Computed values

formula	space group	system	theory	remark	result
MgZn2S3	Imm2, #44	Zn-on-S antisite defect (Zn_S), crystallographic site 4d, (x, y, z) = (0, 0.17, 0.26)	r2SCAN with HSE06 band edges	further charges may be stable	emission linewidth at 300 K for electron capture by the +2 charge state 0.47 eV
Zr6Co16Ge7	Fm-3m, #225	-	r²SCAN	metallic, and in good metals electrons carry most of the heat	bulk modulus divided by modulus of rigidity 1.72; longitudinal wave speed cL 6.03 km/s; transverse speed of sound 3.45 km/s; average sound velocity 3.83 km/s; Debye temp. 480 K; amorphous limit of the lattice thermal conductivity 1.3 W/mK
Zn3Se2S	Cc, #9	substitutional F impurity at the Se site (F_Se), 4a site (0.38, 0.25, 0.63), most favorable growth conditions for the defect	r2SCAN with HSE06 band edges	-	defect formation energy E^f for a mid-gap Fermi level 1.11 eV
Cd2AsCl2	P21/c, #14	-	r2SCAN+rVV10	-	bulk modulus divided by modulus of rigidity 2.66; longitudinal wave speed cL 3.53 km/s; transverse speed of sound 1.77 km/s; average sound velocity 1.98 km/s; Debye temp. 201 K; amorphous limit of the lattice thermal conductivity 0.45 W/mK
vacancy-ordered double perovskite Cs2HfBr6	Fm-3m, #225	-	r2SCAN+rVV10 shifted to the HSE06 gap	-	static index of refraction (electronic only) 1.88; ε∞ 3.54; 589 nm refractive index 1.93; Abbe number Vd 24; lowest photon energy with direct absorption coefficient α_dir ≥ 1 μm⁻¹ 4.53 eV; computed energy difference ΔE (absorption onset minus band gap) 0.15 eV
Ca2NbN3	C2/c, #15	-	r²SCAN	-	distance to the convex hull 10 meV atom⁻¹; cohesive energy Ec 5.57 eV/atom; ρ_calc 4.35 g/cc
trigonal CaI2(0001) on a rhombohedral Sr2NI(10-14) substrate	-	-	r2SCAN+rVV10	-	W_sep 0.223 J m⁻²; minimum atom–atom distance between film and substrate 3.56 angstrom; interface dipole Δ -0.265 eV
SrZn2P2	P-3m1	-	r²SCAN	-	distance to the convex hull 0.0 meV atom⁻¹; cohesive energy Ec 3.14 eV/atom; ρ_calc 4.55 g/cc